With r2SCAN meta-GGA, we obtain for the Ca-Rh-Sn compound CaRhSn in P4/nmm a G of 32.4 GPa, a Young's modulus of 83.2 GPa, a ν of 0.29, a crystallographic density Dx of 6.24 g cm⁻³, a modulus of hydrostatic compression of 64.4 GPa and an AU of 0.54.
Calculations on LiIn(CN2)2 in Pbcn with r2SCAN meta-GGA yield an energy offset between the first and second valence bands of 0.00 eV.
Calculations on AgCo4Sn in F-43m with GGA-PBEsol yield a density of states within about 0.2 eV of the Fermi energy of 1.422 states/eV per atom, a spin polarization around the Fermi energy of -69.00 %, an arithmetic mean of the Voigt and Reuss shear moduli of 33.31 GPa, a Hill-averaged Young's modulus of 93.68 GPa, a single-crystal elastic constant C11 of 201.1 GPa and a single-crystal elastic constant C12 of 148.5 GPa.
Calculations on PbGe2I6 in R-3m with r2SCAN meta-GGA yield a band gap Eg neglecting spin-orbit coupling (r2SCAN) of 2.17 eV.
Calculations on the cubic ScPtSb(100)/tetragonal Sr3Ti2O7(001) heterojunction with r2SCAN+rVV10 with HSE06 band edges yield a valence band offset Ev(ScPtSb) − Ev(Sr3Ti2O7) of 2.27 eV and a conduction band offset Ec(ScPtSb) − Ec(Sr3Ti2O7) of -0.41 eV.
Calculations on Sm at the Mg position in monoclinic Mg3TeSe2 in Cc, no. 9 (crystallographic site 4a located at 0.03, 0.24, 0.5) with r2SCAN+rVV10 with HSE06 band edges (remark: further charges may be stable) yield a number of unpaired electrons outside 4f shells in charge state +1 of 0.00 and a number of unpaired electrons outside 4f shells in charge state 0 of 1.
With r2SCAN meta-GGA, we obtain for the V-Ru-Ga compound V2Ru2Ga in Cmcm an a of 3.011 angstrom, a lattice parameter b of 21.20 angstrom, a unit cell dimension c of 4.183 angstrom, a crystallographic density Dx of 9.294 g cm⁻³, a mean NN distance of 2.556 angstrom and a min. internuclear distance of 2.525 angstrom.
With HSE06 hybrid DFT, we obtain for the Pd-Pt-Al compound Pd2Pt2Al in C2/m an E_form of -0.62 eV atom⁻¹.
With GGA-PBEsol, we obtain for the magnesium mercury zinc telluride MgHgZn2Te4 in I-4 an E_form of -0.43 eV atom⁻¹.
With r2SCAN meta-GGA, we obtain for the scandium gallium oxide ScGaO3 in R-3 an electron density-of-states effective mass of 8.9 m0, a Nc at 300 K of 6.6e+20 cm^-3, an energy difference between the first and second conduction bands of 0.12 eV, a hole eff. mass of 2.1 m0, a hole density-of-states effective mass of 10 m0 and an effective DOS Nv (T = 300 K) of 8.4e+20 cm^-3.
With HSE06 hybrid DFT, we obtain for rhombohedral LaNiO3 (+3% biaxial strain in the (0001) plane, other dimensions held) a density of states within about 0.2 eV of the Fermi energy of 0.251 states/eV per atom, a strain-induced change in total energy of 25.54 meV per atom and a mean in-plane stress σ∥ (positive = tensile) of 11.60 GPa.
Calculations on the titanium cobalt copper antimonide Ti7Co6Cu2Sb8 in Imm2 with r2SCAN meta-GGA yield a mean atomic volume of 17.6 Å^3/atom.
Calculations on Ba2SnGeO6 in P4/mmm (+1.2% biaxial strain in the (001) plane) with rigid-ion Morse (force field) yield a mean atomic volume of 13.2 Å^3/atom.
With HSE06+BSE, we obtain for the potassium tantalum fluoride KTaF6 in Fm-3m an EB of the lowest-lying direct exciton of 4.854 eV, a spectral position of the lowest-energy bright exciton of 4.559 eV and a n(589 nm) with excitonic effects of 1.404.
With HSE06 with spin–orbit coupling, we obtain for In0.6875Ga0.3125As0.875Sb0.125/In0.6875Al0.3125As0.875Sb0.125 on In0.9375Al0.0625As(001) a calculated energy gap of In0.6875Al0.3125As0.875Sb0.125 of 0.668 eV.
Calculations on a Pm_Ga center in ordered Ga0.5Al0.5N in P3m1 with r2SCAN with HSE06 band edges (remark: 4f levels left out) yield a (+1/0) charge transition level above the VBM of 0.30 eV and a donor ionization energy (+1/0) of 3.91 eV.
With PBEsol+DMFT, we obtain for the Co-Sn compound Co3Sn2 in P4/mmm (on the lattice of Co3Ga2) a largest screened d-shell local moment in the paramagnetic phase of 1.086 Bohr magnetons, a maximum instantaneous local moment of a d shell of 1.614 Bohr magnetons and a quasi-particle mass in units of the bare band mass of 2.480.
With r2SCAN+U, we obtain for spinel Co2GeO4 a maximum sphere-projected spin moment of 2.61 Bohr magnetons. Experimentally, it has an ordered moment of 3.2 μB (cubic, for Co, 4.2 K).
Calculations on a N_S center in platinum tin sulfide Pt2SnS6 in C2/m (site 4i at 0.33 0 0.9) with r2SCAN+rVV10 with HSE06 band edges yield an E_ZPL (hole capture, initial charge -1) of 1.05 eV, a Franck–Condon relaxation energy on hole trapping by the -1 charge state of 0.34 eV, an average phonon energy for hole capture in charge state -1 of 29 meV, a lower bound on the electron–phonon coupling strength (Huang–Rhys S) for hole capture at defect charge -1 of 12.0, a ΔEb (classical, nonradiative hole capture, q = -1) of 0.36 eV and an Eem (radiative h⁺ capture, initial charge -1) of 0.71 eV.
Calculations on the lithium thallium indium fluoride LiTlInF6 in P312 with r2SCAN shifted to the HSE06 gap yield an ordinary index no at 589 nm (E ⊥ c) of 1.14 and a c-axis refractive index at 589 nm of 1.12.
Calculations on the Sc-Ga compound ScGa2 in P6/mmm with r2SCAN meta-GGA yield an Im ε_inter at ħω = 0.5 eV of 12, an Im ε_inter at ħω = 0.75 eV of 21, an Im ε_inter at ħω = 1 eV of 31, an Im ε_inter at ħω = 1.25 eV of 31, an Im ε_inter at ħω = 1.5 eV of 27 and an Im ε_inter at ħω = 2 eV of 23.
With rVV10, we obtain for a two-dimensional crystal of nickel bismuth fluoride NiBi2F8 in C2/m (2 layers) (remark: not the ground state; doubtful: this method may have relaxed the cell to another structure than the given one) a cleavage energy Ecl of 0.40 J m⁻².
With r2SCAN+rVV10, we obtain for the (001) surface of Sc4As3 in P4/nmm a workfunction of 4.05 eV.
Calculations on the La-Ni-Zn compound La12Ni6Zn in Im-3 with r2SCAN meta-GGA yield a plasma energy ħω_p of 2.2 eV, an rms electron speed at EF of 0.25 ×10⁶ m/s, an electron–phonon coupling-weighted log-average phonon energy ħω_log of 5.7 meV, a coupling-weighted RMS phonon energy of 7.5 meV, a λ⟨(ħω)²⟩ of 62 meV² and an energy below which phonons contribute 50% of the EPC constant λ of 5.5 meV.
Calculations on Ba2Au4In3Sb in P-4m2 with r2SCAN meta-GGA yield a modulus of the antimony nuclear quadrupole coupling e²Qq/h of 201 MHz and a maximum antimony nuclear quadrupole resonance (NQR) frequency of 60.2 MHz.
Calculations on SiTe in Cmc2_1 (at 300 K) with r2SCAN+rVV10 yield a lattice thermal conductivity (κl) along [100] of 13 W m-1 K-1, a lattice thermal conductivity along the b axis of 1.4 W m-1 K-1 and a lattice part of the thermal conductivity along c of 14 W m-1 K-1.
Calculations on a Ru_Y center in sodium yttrium ruthenium hydride NaYRuH6 in F-43m with r2SCAN with HSE06 band edges (remark: further charges may be stable) yield a ZPL position for electron capture by a center of charge +1 of 2.15 eV, a relaxation energy for electron capture in charge state +1 of 0.68 eV, an average vibrational quantum for electron capture by a centre of charge +1 of 60 meV, a lower bound on the Huang–Rhys factor S for electron capture in charge state +1 of 11.5, a classical barrier for electron capture by multiphonon emission at a center of charge +1 of 0.78 eV and a peak photon energy emitted if electron capture by the +1 charge state is radiative of 1.46 eV.
Calculations on U4Pd11Ga20 in C2/m with r2SCAN meta-GGA yield a calculated bandgap energy of 0.00 eV.
Calculations on a Li_Mg center in strontium magnesium fluoride SrMgF4 in Cmc2_1 with r2SCAN with HSE06 band edges (remark: further charges may be stable) yield an emission bandwidth at 300 K for electron capture by a center of charge 0 of 1.08 eV.
Calculations on Sc4ZnC2Sb in P-6m2 with r2SCAN meta-GGA yield a local magnetic moment on Zn of 0.18 Bohr magnetons.
With GGA-PBEsol, we obtain for AlPO4 in Cmcm a Debye characteristic temperature from elastic data of 810.0 K. Measurements on AlPO4 (α-quartz type, P3121) find a Debye temperature of 492.5 K (298 K, from elastic constants, ultrasonic pulse).
With r2SCAN meta-GGA, we obtain for the cobalt nickel palladium arsenide CoNiPd2As2 in Ibam a bare Drude plasma energy of 3.78 eV, a minimum unscreened ħω_p over polarizations of 2.40 eV, a lowest-energy plasmon of 17.35 eV, a percentage of solar radiation absorbed by an opaque slab of 46 %, a fraction of daylight transmitted by a 10-nm-thick film of 29 % and a hyperbolic window width of 0.00 eV.